Cl<sub>4</sub>PdRb<sub>2</sub> (space group P4/mmm, No. 123) was studied in r2SCAN with spin–orbit coupling, where its valence spin splitting equals 0.00 meV, its valence spin splitting coefficient α equals 0.00 eV Å, its conduction spin splitting equals 0.00 meV and its conduction spin splitting coefficient α equals 0.00 eV Å.

AlAu<sub>8</sub>Ti<sub>2</sub> (space group Immm, No. 71) was studied in DFT (r2SCAN), where its nearest neighbours (Au–Al) equals 2.54 Å, its nearest neighbours (Au–Au) equals 2.78 Å and its nearest neighbours (Ti–Au) equals 2.78 Å.

B<sub>5</sub>Ir<sub>3</sub>Mo<sub>2</sub> (space group Imm2, No. 44) was studied in DFT (r2SCAN), where its states at the Fermi level equals 0.31 per eV per atom.

CoO<sub>4</sub>Zn<sub>3</sub> (space group Pmn2<sub>1</sub>, No. 31) was studied in r2SCAN+U, where its shear modulus equals 40 GPa and its Young's modulus equals 110 GPa.

As<sub>3</sub>B<sub>3</sub>BiGa (space group P3m1, No. 156) was studied in DFT (r2SCAN), where its lowest optical phonon at the zone centre (negative if imaginary) equals 59.04 cm⁻¹.

AlCo<sub>2</sub>U<sub>2</sub> (space group P4/mbm, No. 127) was studied in DFT (r2SCAN), where its elastic constant (C11) equals 122 GPa, its elastic constant (C12) equals 93.0 GPa, its elastic constant (C13) equals 101 GPa, its elastic constant (C33) equals 166 GPa, its elastic constant (C44) equals 46.9 GPa and its elastic constant (C66) equals 57.2 GPa.

HoGaO3 (space group Pnma) was studied in DFT (r2SCAN), where its rms displacement along one axis at 0 K (Ho) equals 0.030 Å, its rms displacement along one axis at 0 K (Ga) equals 0.034 Å and its rms displacement along one axis at 0 K (O) equals 0.053 Å.

Within r2SCAN with spin–orbit coupling, holes in LiZnPO4 (space group Pna21) is found to have a Seebeck coefficient at 900 K (doping 1e+18 per cm³) of 835 μV/K, a Seebeck coefficient at 900 K (doping 1e+19 per cm³) of 637 μV/K, a Seebeck coefficient at 900 K (doping 1e+20 per cm³) of 439 μV/K and a Seebeck coefficient at 900 K (doping 1e+21 per cm³) of 240 μV/K.

Within r2SCAN+DMFT at 600 K, HoTa2N4 (space group Cmcm) (remark: 4f levels left out) is found to have a magnetic ions' share of the states at the poorer edge of the gap by DMFT, taken as 0 if there is no gap or a wide band sets it of 0.00 %.

Ga₂BaSeSTe₂ (space group Ama2) was studied in PET-MAD-S 1.6 (machine-learned potential), where its volume equals 32.1 Å³/atom.

Within DFT (r2SCAN), As<sub>4</sub>LaNi<sub>4</sub>Y (space group P4/mmm, No. 123) is found to have a ratio of the second-greatest to the greatest of the three principal plasma energies of 0.94, a share of sunlight that a flat surface absorbs of 45 %, a transmittance of daylight through a film 10 nm thick of 37 %, a plasmonic quality −ε1/ε2 at 633 nm of 0.09, a reflectance at 633 nm of 53 % and a contrast of the reflectance between polarisations at 633 nm of 21 points.

The (001) surface plane of DyGe₂Ni₂ (space group I4/mmm) (outermost layer Dy, subsurface Ge) was studied in DFT (r2SCAN), where its work function equals 2.83 eV.

Negative charge carriers (e⁻) in AsSbTe<sub>3</sub> (space group C2/m, No. 12) was studied in r2SCAN with spin–orbit coupling (remark: The undoped crystal's own electrons and holes change the coefficient by 10 μV/K or more up to 10¹⁸ per cm³ at 300 K, up to 10¹⁹ at 600 K and up to 10²⁰ at 900 K, and the second set's often at heavier doping and lower temperature too. Those values hang on the gap, and on giving electrons and holes the same relaxation time. r2SCAN usually makes a gap too narrow. HSE06 gives these bands a gap of 0.35 eV), where its Seebeck coefficient at 300 K (doping 1e+18 per cm³) equals -328 μV/K, its Seebeck coefficient at 300 K (doping 1e+19 per cm³) equals -249 μV/K, its Seebeck coefficient at 300 K (doping 1e+20 per cm³) equals -91 μV/K and its Seebeck coefficient at 300 K (doping 1e+21 per cm³) equals -26 μV/K.

Within RPA+ on r2SCAN's orbitals, Zn migration by the interstitial mechanism in GaP (zinc-blende, charge +2) is found to have a migration barrier (in all three dimensions) of 0.63 eV.

Within DFT (r2SCAN), AuCuMnZn (space group F-43m, No. 216) is found to have a sizes of spin moments (with spin-orbit coupling, Mn) of 4.00 μB and a net spin moment (with spin-orbit coupling) of 4.02 μB per formula unit.

Within r2SCAN shifted to the HSE06 gap with spin–orbit coupling, AgBiSe<sub>2</sub> (space group R-3m, No. 166) is found to have a refractive index at long wavelengths of 3.25, an electronic permittivity of 10.5, a refractive index at 589 nm of 4.37, a birefringence at long wavelengths of 0.057, a birefringence at 589 nm of 0.699 and an onset of direct absorption at 1 per μm of 1.70 eV.

Within r2SCAN+U, orthorhombic O<sub>3</sub>TiY (at 600 K) is found to have a lattice thermal conductivity of 3.2 W/(m K), an isotopically pure lattice thermal conductivity of 3.2 W/(m K), a lattice thermal conductivity in 100 nm grains of 2.7 W/(m K), a lattice thermal diffusivity of 0.97 mm²/s, an isochoric heat capacity of 3.34 MJ/(m³ K) and a heat capacity weighted anharmonic linewidth percent of frequency of 4.3.

Within DFT (r2SCAN), CaCu5-type Cu<sub>5</sub>Y is found to have a resistivity at 300 K (a) of 12 μΩ cm and a resistivity at 300 K (c) of 5.5 μΩ cm.

Within DFT (r2SCAN), GePd<sub>3</sub>Pt (space group C2/m, No. 12) is found to have an electrons per atom (filled shells, Ge 4p) of 2.6 and a band centre from the Fermi level (filled shells, Ge 4p) of -4.87 eV.

Within hybrid DFT (HSE06), CaK<sub>2</sub>Se<sub>4</sub>Zr (space group P2/m, No. 10) is found to have a formation energy of -1.68 eV/atom.

CdHNa<sub>2</sub>Sb (space group P4/mmm, No. 123) was studied in PET-MAD-S 1.6 (machine-learned potential) (remark: without LO-TO splitting), where its highest zone-center phonon frequency equals 868 cm-1.

Within DFT (r2SCAN), Y4TiSi2O9F6 (space group Cmcm) is found to have a rms displacement at 298 K (F, a) of 0.109 Å, a rms displacement at 298 K (F, b) of 0.098 Å and a rms displacement at 298 K (F, c) of 0.110 Å.

Br<sub>2</sub>Cl<sub>4</sub>PuTl<sub>2</sub> (space group C2/m, No. 12) was studied in r2SCAN+U, where its energy above hull equals 39 meV/atom and its density equals 5.41 g/cm³.

Within DFT (r2SCAN), substitutional Sc on the Ga or In site at the In<sub>0.25</sub>Ga<sub>0.75</sub>As/GaAs(001) heterointerface (0.78×10¹⁴ per cm²) is found to have a segregation energy (from the interior of GaAs) of -0.24 eV, a segregation energy (from the interior of In0.25Ga0.75As) of 0.05 eV and a shift of the band offsets (In0.25Ga0.75As less GaAs) of 0.00 eV.